First-principles data

With r²SCAN+rVV10, we obtain for CsLiPtCl6 in P312 an electron mass m* in the basal (ab) plane of 7.5 m_e and a m_e* along c of 9.6 m_e.
With r²SCAN+U, we obtain for K2Mn3V2O8(CO3) in P63/m an electron mass m* in the basal (ab) plane of 5.7 m_e.
With DFT (r2SCAN), we obtain for BaSrAg2Se2F2 in P4mm an electron mass m* in the basal (ab) plane of 0.30 m_e and a m_e* along c of 0.44 m_e.
With DFT (r2SCAN), we obtain for YCd3P3 in P63/mmc an electron mass m* in the basal (ab) plane of 0.48 m_e and a m_e* along c of 2.9 m_e.
Calculations on CsRb3Ag2As2 in Pm with r²SCAN+rVV10 yield an electron effective mass along [010] of 0.26 m_e, a m_e* at 10° from [10−1] of 0.48 m_e and a m_e* at 7° from [101] of 0.63 m_e.
With r²SCAN+U, we obtain for MnPtHfO6 in P42nm an electron mass m* in the basal (ab) plane of 1.2 m_e and a m_e* along c of 2.1 m_e.
With r²SCAN+U+rVV10, we obtain for VBrCl in P3m1 an electron mass m* in the basal (ab) plane of 3.6 m_e and a m_e* along c of 8.7 m_e.
With r²SCAN+rVV10, we obtain for Na2Al2Se3S in C2 an electron effective mass perpendicular to the ab plane of 0.25 m_e, an electron effective mass along [010] of 0.26 m_e and an electron effective mass along a of 0.27 m_e.
Calculations on Na3NiIn2O6 in C2/m with r²SCAN+U yield an electron effective mass m_e* at 2° from a of 4.3 m_e, an electron effective mass along [010] of 11 m_e and a m_e* (2° from c*) of 18 m_e.
Calculations on Ag2Ru2O7 in C2/m with DFT (r2SCAN) yield a m_e* at 6° from [10−1] of 4.0 m_e, a m_e* at 13° from [101] of 5.1 m_e and an electron effective mass along [010] of 11 m_e.
With r²SCAN+rVV10, we obtain for KGdZnTe3 in Cmcm an electron effective mass along a of 1.3 m_e, a m_e* along c of 3.0 m_e and an electron effective mass along [010] of 4.5 m_e.
With DFT (r2SCAN), we obtain for CsNaSeF6 in P312 an electron mass m* in the basal (ab) plane of 2.1 m_e and a m_e* along c of 2.2 m_e.